r²SCAN with the gap of HSE06, with independent particles run on Bi5O7(NO3) (pentabismuth heptaoxide nitrate) (space group No. 14) finished: film k at 365 nm = 0.00, optical constant n of the film at a wavelength of 365 nm = 2.34
r²SCAN with the gap of HSE06, with independent particles run on zinc-blende ZnPo finished: film k at 365 nm = 1.51, optical constant n of the film at a wavelength of 365 nm = 3.06